DFT results

Task: estimate the r2SCAN+rVV10 result for amorphous Hf0.55Si0.45O2 (remark: a learned potential made the glass).
Answer: density 5.91 g/cm³